Na<sub>2</sub>CuBe<sub>3</sub>As<sub>3</sub> (space group Imm2, no. 44)
functional: HSEsol
cell volume: 288.7 Å³
number of formula units Z: 2

Sr<sub>2</sub>TiSnO<sub>6</sub> (space group P4/mmm, no. 123)
functional: r2SCAN
cell volume (Z = 1): 127.2 Å³

CaSc<sub>5</sub>V<sub>3</sub> (space group P6<sub>3</sub>/mcm, no. 193)
functional: r2SCAN
cell volume: 410.0 Å³
number of atoms in the cell: 18

Y<sub>2</sub>Zn<sub>4</sub>AlGa<sub>3</sub> (space group C222, no. 21)
functional: r2SCAN
cell volume (20 atoms): 358.7 Å³

LaCu<sub>2</sub>Ge<sub>2</sub> (space group I4/mmm, no. 139)
functional: PET-MAD-S 1.6 (machine-learned potential)
cell volume: 179.2 Å³
number of atoms in the cell: 10

Li2MgPd4Si (space group R-3m)
functional: r2SCAN
cell volume (hexagonal axes, Z = 3): 326.2 Å³

Mn2CuAl3 (space group P4/mmm)
functional: r2SCAN
cell volume: 81.00 Å³
number of atoms in the cell: 6
volume per atom: 13.50 Å³

MgPt<sub>2</sub>Ga (space group P4/mmm, no. 123)
functional: OFR2
cell volume (Z = 1): 58.90 Å³

Cs<sub>2</sub>KAl<sub>3</sub>Bi<sub>3</sub>H<sub>3</sub> (space group R3, no. 146)
functional: r2SCAN+D3(BJ)
cell volume (hexagonal axes, Z = 3): 1026 Å³

CaTiS<sub>2</sub> (space group R-3m, no. 166)
functional: r2SCAN
cell volume (hexagonal axes): 232.0 Å³
number of atoms in the cell: 12

LaPbSbO<sub>6</sub> (space group P312, no. 149)
functional: r2SCAN
cell volume: 134.2 Å³
number of atoms in the cell: 9

HfSnO4 (space group P21/m)
functional: MACE-MPA-0 (machine-learned potential)
cell volume (12 atoms): 143.5 Å³
volume per atom: 11.96 Å³

Al2AsP (space group P-4m2)
functional: PBEsol
cell volume: 86.83 Å³
number of atoms in the cell: 4

TaNb3O8 (space group Cmmm)
functional: SevenNet-l3i5 (machine-learned potential)
cell volume: 294.0 Å³
number of formula units Z: 2

PbSn<sub>3</sub>O<sub>8</sub> (space group P3<sub>2</sub>21, no. 154)
functional: HSE06
cell volume: 661.7 Å³
number of atoms in the cell: 36

Cu<sub>2</sub>GeSe<sub>3</sub> (space group Cmc2<sub>1</sub>, no. 36)
functional: PBEsol
cell volume (Z = 4): 508.6 Å³

LiCdP (space group P6<sub>3</sub>mc, no. 186)
functional: r2SCAN
cell volume: 113.2 Å³
number of atoms in the cell: 6

WMo<sub>2</sub> (space group P-3m1, no. 164)
functional: LDA
cell volume: 45.50 Å³
number of formula units Z: 1
volume per atom: 15.17 Å³

Cu3AsSe4 (space group I-42m)
functional: PBEsol
cell volume (Z = 2): 335.5 Å³

Ga<sub>3</sub>Al<sub>2</sub>P<sub>5</sub> (space group Cm, no. 8)
functional: PBEsol
cell volume: 404.7 Å³
number of formula units Z: 2

Li<sub>2</sub>CuCl<sub>3</sub> (space group I4/mmm, no. 139)
functional: SCAN
cell volume: 199.2 Å³
number of atoms in the cell: 12

InAsO<sub>4</sub> (space group I4<sub>1</sub>/a, no. 88)
functional: WC
cell volume (24 atoms): 266.3 Å³
volume per atom: 11.10 Å³

Bi2GeTe4 (space group R3m)
functional: HSE06+D3
cell volume (hexagonal axes, 21 atoms): 653.1 Å³

LaCN2F (space group P21/m)
functional: r2SCAN
cell volume: 134.8 Å³
number of formula units Z: 2